DFT results

Q: What does DFT-r2SCAN give for Ca2ScFe2Si3 [Cmcm]?
A: The total spin moment per formula unit is 0.00 μB.

Task: estimate the r2SCANh result for chalcopyrite copper thiogallate.
Answer: total spin moment per formula unit 0.00 μB

Task: estimate the DFT-r2SCAN result for LBGO stillwellite [P3$_{1}$, trigonal].
Answer: total spin moment per formula unit 0.00 μB

Q: What does DFT-r2SCAN give for InAlW2O8 [P-3m1]?
A: The total spin moment per formula unit is 0.00 μB.

Q: What does DFT-r2SCAN give for As3 Ge2 P1 Zn2 [C2, monoclinic]?
A: The total spin moment per formula unit is 0.00 μB.

Q: What does DFT-PBEsol give for H6 Mn1 Na2 [Fm$\bar{3}$m, cubic] (remark: another spin order may be lower)?
A: The total spin moment per formula unit is 3.00 μB.

Task: estimate the r2SCAN+rVV10 result for Ba2Sr2BiSbTe [P212121].
Answer: total spin moment per formula unit 0.00 μB

Q: What does r2SCAN+rVV10 give for Al1 Cu2 Ga1 Se4 [I$\bar{4}$2m, tetragonal]?
A: The total spin moment per formula unit is 0.00 μB.

Q: What does DFT-r2SCAN give for Ru4 U2 Y3 [I4/mmm, tetragonal]?
A: The total spin moment per formula unit is 2.19 μB.

Task: estimate the DFT-r2SCAN result for Cu2Sb-type manganese aluminum germanide.
Answer: total spin moment per formula unit 2.38 μB

Task: estimate the optPBE-vdW result for In2 La1 Ni9 [P4/mbm, tetragonal] (remark: other calculations of this phase find no net moment).
Answer: total spin moment per formula unit 1.06 μB

Task: estimate the DFT-r2SCAN result for C1 Mn3 Sn1 [Pm$\bar{3}$m, cubic].
Answer: total spin moment per formula unit 0.00 μB

Task: estimate the revPBE result for Al2 Co1 Mn1 [P4/mmm, tetragonal].
Answer: total spin moment per formula unit 1.54 μB

Q: What does r2SCAN+rVV10 give for In1 P1 S1 [Pnma, orthorhombic]?
A: The total spin moment per formula unit is 0.00 μB.

Q: What does DFT-r2SCAN give for AcIr3Zn2 [P6/mmm]?
A: The total spin moment per formula unit is 0.00 μB.

Q: What does r2SCANh give for Cu2 Hg1 S4 Si1 [Pmn2$_{1}$, orthorhombic]?
A: The total spin moment per formula unit is 0.00 μB.